Simulation summary

When D03 NiFe3 is calculated with r²SCAN, the total magnetic moment is 9.4 μB/formula unit.
We ran r2SCAN+rVV10 on rhombohedral lithium tin trichloride [R3c, rhombohedral] and found that its total magnetic moment is 0.00 μB/formula unit.